According to hybrid DFT (HSE06), the (Hf$_{\mathrm{Si}}$ + F$_{\mathrm{i}}$) complex in quartz (SiO$_2$) in P3$_2$21, #154 (remark: Hf_Si–F_i(+1) can rearrange into a lower defect; Hf_Si–F_i can rearrange into a lower defect; the host may rearrange around Hf_Si–F_i(+1); F_i(+1) can rearrange into a lower defect; F_i can rearrange into a lower defect) has a binding energy (positive if they attract) (Fermi level at the valence band's top) of 0.72 eV.
At the hybrid DFT (HSE06) level, the (Cl$_{\mathrm{C}}$ + V$_{\mathrm{C}}$) complex in 4H-SiC (remark: Cl_C–v_C(+1) has rearranged away from the named sites) shows a binding energy (positive if they attract) (Fermi level at mid-gap) of 1.96 eV.
According to hybrid DFT (HSE06), the (La$_{\mathrm{Hf}}$ + Zr$_{\mathrm{Hf}}$) complex in HfO$_2$ in Pca2$_1$, #29 (remark: the host may rearrange around La_Hf–Zr_Hf(+1); the host may rearrange around La_Hf(+1)) has a binding energy (positive if they attract) (La_Hf(+1) + Zr_Hf(0) → La_Hf–Zr_Hf(+1)) of -0.01 eV.
According to PBE0, the (Sc$_{\mathrm{Al}}$ + H$_{\mathrm{i}}$) complex in AlN has a binding energy (positive if they attract) (Sc_Al(0) + H_i(+1) → Sc_Al–H_i(+1)) of 0.46 eV and a binding energy (positive if they attract) (Sc_Al(0) + H_i(-1) → Sc_Al–H_i(-1)) of 0.52 eV.
According to DFT (r2SCAN), Al on Zr's site next to Ta on Hf's site in HfZrO4 in Pc (an ordered alloy) (remark: the host may rearrange around Al_Zr–Ta_Hf(+2); the host may rearrange around Al_Zr(+1)) has a binding energy (positive if they attract) (Al_Zr(+1) + Ta_Hf(+1) → Al_Zr–Ta_Hf(+2)) of 0.15 eV.
According to DFT (r2SCAN), the (Mg$_{\mathrm{Si}}$ + V$_{\mathrm{N}}$) complex in beta-Si$_3$N$_4$ has a binding energy (positive if they attract) (Mg_Si(0) + v_N(+1) → Mg_Si–v_N(+1)) of 3.16 eV, a binding energy (positive if they attract) (Mg_Si(-2) + v_N(+1) → Mg_Si–v_N(-1)) of 3.03 eV, a binding energy (positive if they attract) (Mg_Si(-2) + v_N(0) → Mg_Si–v_N(-2)) of 1.55 eV and a binding energy (positive if they attract) (Mg_Si(-2) + v_N(-1) → Mg_Si–v_N(-3)) of -0.34 eV.
At the DFT (r2SCAN) level, the (Mg$_{\mathrm{Ti}}$ + Nb$_{\mathrm{Ti}}$) complex in rutile TiO$_2$ (remark: sensitive to the host's soft mode) shows a binding energy (positive if they attract) (Mg_Ti(-2) + Nb_Ti(+1) → Mg_Ti–Nb_Ti(-1)) of 0.05 eV.
At the hybrid DFT (HSE06) level, the (C$_{\mathrm{As}}$ + V$_{\mathrm{As}}$) complex in AlAs shows a binding energy (positive if they attract) (C_As(-1) + v_As(+3) → C_As–v_As(+2)) of 1.18 eV, a binding energy (positive if they attract) (C_As(-1) + v_As(+1) → C_As–v_As(0)) of 0.60 eV and a binding energy (positive if they attract) (C_As(-1) + v_As(-1) → C_As–v_As(-2)) of -0.21 eV.
At the hybrid DFT (HSE06) level, the (La$_{\mathrm{Al}}$ + V$_{\mathrm{O}}$) complex in alpha-Al$_2$O$_3$ shows a binding energy (positive if they attract) (Fermi level at mid-gap) of 2.01 eV, a binding energy (positive if they attract) (Fermi level at the conduction band's bottom) of 2.08 eV and a binding energy (positive if they attract) (between neutral defects) of 1.23 eV.
At the PBE0 level, C on O's site next to Sc on Zr's site in monoclinic ZrO2 in P21/c (remark: C_O(+6) may not be converged) shows a binding energy (positive if they attract) (C_O(+6) + Sc_Zr(-1) → C_O–Sc_Zr(+5)) of 1.72 eV.
At the hybrid DFT (HSE06) level, Te on Sb's site next to a vacancy of Sb in zinc-blende GaSb in F-43m (remark: Te_Sb–v_Sb(0) can rearrange into a lower defect; the host may rearrange around Te_Sb–v_Sb(0); Te_Sb–v_Sb can rearrange into a lower defect; v_Sb(-1) can rearrange into a lower defect; v_Sb can rearrange into a lower defect) shows a binding energy (positive if they attract) (Te_Sb(+1) + v_Sb(-1) → Te_Sb–v_Sb(0)) of 0.69 eV.
According to hybrid DFT (HSE06), the (B$_{\mathrm{Ga}}$ + F$_{\mathrm{N}}$) complex in GaN has a binding energy (positive if they attract) (Fermi level at the valence band's top) of 1.15 eV, a binding energy (positive if they attract) (Fermi level at mid-gap) of 1.20 eV, a binding energy (positive if they attract) (Fermi level at the conduction band's bottom) of 1.17 eV and a binding energy (positive if they attract) (between neutral defects) of 1.17 eV.
According to DFT (r2SCAN), In on Ge's site next to Sn on Ge's site in diamond-cubic Ge in Fd-3m has a binding energy (positive if they attract) (In_Ge(-1) + Sn_Ge(0) → In_Ge–Sn_Ge(-1)) of -0.17 eV.
At the hybrid DFT (HSE06) level, the (S$_{\mathrm{Si}}$ + O$_{\mathrm{i}}$) complex in Si shows a binding energy (positive if they attract) (Fermi level at the valence band's top) of 0.43 eV, a binding energy (positive if they attract) (Fermi level at mid-gap) of 0.48 eV, a binding energy (positive if they attract) (Fermi level at the conduction band's bottom) of 0.58 eV and a binding energy (positive if they attract) (between neutral defects) of 0.58 eV.
According to DFT (r2SCAN), the (C$_{\mathrm{O}}$ + Li$_{\mathrm{i}}$) complex in β-Ga$_2$O$_3$ in C2/m, #12 (remark: the host may rearrange around C_O–Li_i(+4)) has a binding energy (positive if they attract) (C_O(+3) + Li_i(+1) → C_O–Li_i(+4)) of -0.87 eV.
According to DFT (r2SCAN), the (Zr$_{\mathrm{In}}$ + V$_{\mathrm{O}}$) complex in bixbyite In$_2$O$_3$ has a binding energy (positive if they attract) (Zr_In(+1) + v_O(+2) → Zr_In–v_O(+3)) of -1.01 eV and a binding energy (positive if they attract) (Zr_In(+1) + v_O(+1) → Zr_In–v_O(+2)) of -0.80 eV.
At the hybrid DFT (HSE06) level, N on Se's site next to N on Se's site in zinc-blende ZnSe in F-43m (remark: the host may rearrange around N_Se–N_Se(+2)) shows a binding energy (positive if they attract) (N_Se(-1) + N_Se(-1) + 4 h⁺ → N_Se–N_Se(+2)) of 3.17 eV.
According to DFT (r2SCAN), the (O$_{\mathrm{P}}$ + O$_{\mathrm{P}}$) complex in GaP (remark: the host may rearrange around O_P–O_P(0)) has a binding energy (positive if they attract) (O_P(0) + O_P(0) → O_P–O_P(0)) of 1.41 eV.
At the DFT (r2SCAN) level, Sn on In's site next to a vacancy of In in CuAu-I ordered InGaAs2 in P-4m2 (an ordered alloy) (remark: Sn_In–v_In can rearrange into a lower defect; v_In can rearrange into a lower defect) shows a binding energy (positive if they attract) (Sn_In(+1) + v_In(-2) → Sn_In–v_In(-1)) of 0.61 eV.
At the DFT (r2SCAN) level, the (P$_{\mathrm{Ge}}$ + V$_{\mathrm{Si}}$) complex in zincblende SiGe (compositionally ordered alloy) shows a binding energy (positive if they attract) (P_Ge(+1) + v_Si(0) → P_Ge–v_Si(+1)) of 0.78 eV, a binding energy (positive if they attract) (P_Ge(+1) + v_Si(-1) → P_Ge–v_Si(0)) of 1.01 eV, a binding energy (positive if they attract) (P_Ge(+1) + v_Si(-2) → P_Ge–v_Si(-1)) of 1.37 eV and a binding energy (positive if they attract) (P_Ge(+1) + v_Si(-3) → P_Ge–v_Si(-2)) of 1.58 eV.
At the hybrid DFT (HSE06) level, the (B$_{\mathrm{Mg}}$ + Sc$_{\mathrm{Mg}}$) complex in MgO shows a binding energy (positive if they attract) (Fermi level at the valence band's top) of 0.11 eV, a binding energy (positive if they attract) (Fermi level at mid-gap) of 0.11 eV and a binding energy (positive if they attract) (between neutral defects) of 0.95 eV.
According to hybrid DFT (HSE06), W on In's site next to a vacancy of In in InGaZnO4 in P2/m (an ordered alloy) (remark: the host may rearrange around v_In(0)) has a binding energy (positive if they attract) (between neutral defects) of 7.13 eV.
At the hybrid DFT (HSE06) level, Al on La's site next to Zr on La's site in hexagonal La2O3 in P-3m1 (remark: the host may rearrange around Al_La–Zr_La(+2)) shows a binding energy (positive if they attract) (Al_La(+1) + Zr_La(+1) → Al_La–Zr_La(+2)) of 0.16 eV.
At the hybrid DFT (HSE06) level, the (Al$_{\mathrm{Ge}}$ + H$_{\mathrm{i}}$) complex in α-quartz GeO$_2$ shows a binding energy (positive if they attract) (between neutral defects) of 4.99 eV.